DFT results

DFT-PBEsol run on rubidium silver hafnium telluride (Rb₂Ag₂HfTe₄) [#12], (001) in-plane biaxial strain of -1% finished: volume = 30 Å³/atom
DFT-r2SCAN run on bismuth iridium sulfide (BiIrS₂) [#166] (remark: metallic, and in good metals electrons carry most of the heat) finished: bulk over shear modulus = 3.69, longitudinal sound speed = 3.89 km/s, transverse sound speed = 1.74 km/s, mean sound speed = 1.96 km/s, Debye temperature = 208 K, minimum lattice thermal conductivity = 0.52 W/(m K)
DFT-r2SCAN run on barium copper oxide (BaCu₃O₄) [#65], neutral vacant O site (Va_O), O-rich limit finished: defect formation energy = 2.7 eV
r2SCAN+rVV10 run on Na₂TeBr₆ [#148] finished: shear modulus = 7.6 GPa, Young's modulus = 19.3 GPa, Poisson ratio = 0.27, density = 3.94 g/cm³, hydrostatic bulk modulus = 13.3 GPa, universal anisotropy index = 0.82
DFT-HSE06 run on francium sodium lithium phosphide (FrNa₂Li₃P₂) [#166] finished: volume = 25 Å³/atom
DFT-r2SCAN run on (011)-oriented intermetallic NdFeRu surface [#74] finished: work function = 2.9 eV
DFT-r2SCAN run on intermetallic LaYAgZn [#216] finished: energy of formation = -0.3 eV/atom
PET-MAD-S 1.6 (machine-learned potential) run on Ga₄Si₂TeSe [#82], at a pressure of 4 GPa finished: volume = 23 Å³/atom